Computed values

## ScSbTe3 (R3m)
r2SCAN+D3 results
computed electronic band gap of an unsupported layer: 1.16 eV

## Zr2CI2 (R-3m)
rev-vdW-DF2 results
computed electronic band gap of an unsupported layer: 0.00 eV

## ScSe2S (Cmcm)
r2SCAN+D4 results
computed electronic band gap of an unsupported layer: 0.00 eV